{"compound": "AlAsSiS", "space_group": "P3m1", "method": "PET-OMAD-S+D3(BJ) (machine-learned potential)", "remark": "doubtful: it relaxed to a cell whose proportions differ from the given one's by over 8%", "volume of the conventional unit cell (4 atoms) [Å³]": 82.59}
{"compound": "YScN2", "space_group": "R-3m", "method": "PBEsol", "volume of the conventional unit cell (hexagonal axes) [Å³]": 152.5, "number of formula units Z": 3}
{"compound": "Hg2SeTe", "space_group": "P-4m2", "method": "MACE-MPA-0 (machine-learned potential)", "volume of the conventional unit cell [Å³]": 136.2, "number of formula units Z": 1}
{"compound": "Ga2InNAs2", "space_group": "Imm2", "method": "vdW-DF-C09", "volume of the conventional unit cell (Z = 2) [Å³]": 244.8}
{"compound": "beta-molybdenum monoboride", "space_group": "Cmcm", "method": "HSE06", "volume of the conventional unit cell (Z = 4) [Å³]": 81.18}
{"compound": "InGa4N5", "space_group": "R3m", "method": "LDA", "volume of the conventional unit cell (hexagonal axes, 30 atoms) [Å³]": 355.8}
{"compound": "Na2CdI4", "space_group": "Cmmm", "method": "r2SCAN", "volume of the conventional unit cell [Å³]": 517.6, "number of atoms in the cell": 14}
{"compound": "KInCl3", "space_group": "R3", "method": "PET-MAD-S 1.6+D3(BJ) (machine-learned potential)", "volume of the conventional unit cell (hexagonal axes, 30 atoms) [Å³]": 915.2}
{"compound": "CdOI2", "space_group": "Pc", "method": "r2SCAN+rVV10", "volume of the conventional unit cell [Å³]": 1357, "number of atoms in the cell": 48, "volume per atom [Å³]": 28.27}
{"compound": "BaZn5P4", "space_group": "R3m", "method": "r2SCAN+rVV10", "volume of the conventional unit cell (hexagonal axes, Z = 3) [Å³]": 595.8}
{"compound": "cubic hafnium(IV) oxide", "space_group": "Fm-3m", "method": "LDA", "volume of the conventional unit cell [Å³]": 123.9, "number of atoms in the cell": 12}
{"compound": "CsRbBr2F2", "space_group": "I4mm", "method": "HSE06", "volume of the conventional unit cell (12 atoms) [Å³]": 358.3, "volume per atom [Å³]": 29.86}
{"compound": "PbSn3", "space_group": "P-4m2", "method": "r2SCAN+rVV10", "volume of the conventional unit cell [Å³]": 145.4, "number of atoms in the cell": 4, "volume per atom [Å³]": 36.35}
{"compound": "Ba3NiO4", "space_group": "R-3", "method": "r2SCAN+U", "volume of the conventional unit cell (hexagonal axes) [Å³]": 889.4, "number of formula units Z": 6, "volume per atom [Å³]": 18.53}
{"compound": "TlGeI3", "space_group": "Pm-3m", "method": "PBEsol", "volume of the conventional unit cell [Å³]": 187.8, "number of formula units Z": 1}
{"compound": "Tl6SI4", "space_group": "P4/mnc", "method": "MS2", "volume of the conventional unit cell (22 atoms) [Å³]": 821.3}
{"compound": "CsCl-type cobalt monoaluminide", "method": "PBEsol", "volume of the conventional unit cell (2 atoms) [Å³]": 22.49}
{"compound": "Sr2Bi3", "space_group": "Immm", "method": "r2SCAN+rVV10", "volume of the conventional unit cell (Z = 2) [Å³]": 350.4, "volume per atom [Å³]": 35.04}
{"compound": "Ba3GeO", "space_group": "Pm-3m", "method": "PBEsol", "volume of the conventional unit cell [Å³]": 152.0, "number of atoms in the cell": 5, "volume per atom [Å³]": 30.39}
{"compound": "caesium aluminate", "space_group": "Fd-3m", "method": "LDA", "volume of the conventional unit cell [Å³]": 523.3, "number of formula units Z": 8}
{"compound": "9R elemental lithium", "space_group": "R-3m", "method": "vdW-DF-cx", "volume of the conventional unit cell (hexagonal axes, 9 atoms) [Å³]": 187.9, "volume per atom [Å³]": 20.87}
{"compound": "Fe2Ru3IrSn2", "space_group": "Pn-3m", "method": "r2SCAN", "volume of the conventional unit cell (16 atoms) [Å³]": 238.6}
{"compound": "chalcopyrite AISe", "space_group": "I-42d", "method": "PBE", "volume of the conventional unit cell (16 atoms) [Å³]": 463.4}
{"compound": "Ba2PtH4", "space_group": "I4/mmm", "method": "r2SCAN+SOC", "volume of the conventional unit cell (14 atoms) [Å³]": 243.7}